First-principles data

Q: What does PBE give for Cd1 O2 Zn1 in P3m1, trigonal?
A: The unit cell volume is 117.2 Å³ and the number of formula units Z is 2.

Q: What does r2SCAN give for Sr2Mg2PdPtSi4 in C222?
A: The unit cell volume is 391.3 Å³ and the number of formula units Z is 2.